Calculated properties

At the rVV10 level, a 2D slab of BiCO3 (No. 166) (1 monolayer) shows a cleavage energy of 0.49 J/m2.
At the rVV10 level, a 2D slab of Ge6Se8Sn (No. 148) (1 monolayer) shows a cleavage energy of 0.38 J/m2.
According to HSE06+D3, a sheet of Zr3SSe5 (P31m) (1 layer) has a cleavage energy of 0.24 J/m2.
At the rVV10 level, a 2D slab of NbSeSi (No. 129) (layer count 3) shows a cleavage energy of 0.50 J/m2.
According to rVV10, a 2D slab of HfNbS2Te2 (No. 10) (layer count 2) has a cleavage energy of 0.48 J/m2.
At the DFT-LDA level, a sheet of HfTeHI (R3m) (3 layers) shows a cleavage energy of 0.36 J/m2.
According to r²SCAN+D3(BJ), a 2D slab of Pd3PtSe8 (No. 12) (1 monolayer) has a cleavage energy of 0.53 J/m2.
At the r²SCAN+D3(BJ) level, a sheet of Hf2ZrS3Se3 (P31m) (1 layer) shows a cleavage energy of 0.34 J/m2.
At the r²SCAN+D3(BJ) level, a 2D slab of S2Se4Sn2Ta (No. 12) (layer count 2) shows a cleavage energy of 0.33 J/m2.
At the rVV10 level, a 2D slab of I2Mg2Se (No. 164) (1 monolayer) shows a cleavage energy of 0.28 J/m2.
According to r²SCAN+D3(BJ)-ATM, a 2D slab of AgP2ScSe6 (No. 163) (1 monolayer) has a cleavage energy of 0.24 J/m2.
At the r²SCAN+D3(BJ)-ATM level, a sheet of SnSSe (C2/m) (1 layer) shows a cleavage energy of 0.23 J/m2.
At the PET-MAD-S 1.6+D3(BJ) (machine-learned potential) level, a sheet of MgBi2F12 (P-1) (2 layers) shows a cleavage energy of 0.32 J/m2.
According to rVV10, a sheet of Hf3Zr2S8Te2 (Cm) (2 layers) has a cleavage energy of 0.35 J/m2.
At the r²SCAN+rVV10 level, a 2D slab of ordered PdSe0.5S1.5 (No. 7) (layer count 2) shows a cleavage energy of 0.48 J/m2.
According to rVV10, a sheet of TaMoS2Te2 (Pm) (3 layers) has a cleavage energy of 0.57 J/m2.
According to r²SCAN+rVV10, a sheet of La2PbI2 (P-3m1) (2 layers) has a cleavage energy of 0.19 J/m2.
According to r²SCAN+rVV10, a sheet of TaGaOCl4 (C2) (1 layer) has a cleavage energy of 0.23 J/m2.
At the r²SCAN+D3(BJ) level, a sheet of RhGaSe3 (P21/m) (3 layers) (remark: doubtful: differences from other cells or methods may come from unequal k-meshes, smearings or other settings) shows a cleavage energy of 0.36 J/m2.
At the rev-vdW-DF2 level, a 2D slab of CoMnS2 (No. 115) (1 monolayer) shows a cleavage energy of 0.38 J/m2.
According to r²SCAN+D3(BJ), a 2D slab of Hf2S2Se4Zr (No. 12) (1 monolayer) has a cleavage energy of 0.33 J/m2.
At the r²SCAN+D3(BJ) level, a 2D slab of ordered Hf0.5Ti0.5S2 (No. 12) (layer count 2) shows a cleavage energy of 0.39 J/m2.